First-principles data

Task: estimate the r2SCAN+U+rVV10 result for K₂NiCl₆ (No. 225).
Answer: first-neighbor distance r(Ni–Cl) 2.23 angstrom and first-neighbor distance r(K–Cl) 3.35 angstrom

Task: estimate the r2SCAN+rVV10 result for GeSiTe₃ (No. 14).
Answer: calculated density 4.89 g/cm³, formation energy ΔEcp relative to the most competing phases 75 meV per atom and atomization energy per atom 3.28 eV atom⁻¹

Q: What does GGA-PBEsol give for LaHfCu₂ (No. 123) (same cell size and shape as LaHfRh₂)?
A: The lowest Γ-point phonon frequency excluding acoustic modes (imaginary reported as negative) is 66.25 1/cm.

Q: What does r2SCAN+rVV10 give for K₄La₃ScTe₈ (No. 166)?
A: The first-neighbor distance r(Sc–Te) is 3.02 angstrom, the first-neighbor distance r(La–Te) is 3.21 angstrom and the first-neighbor distance r(K–Te) is 3.46 angstrom.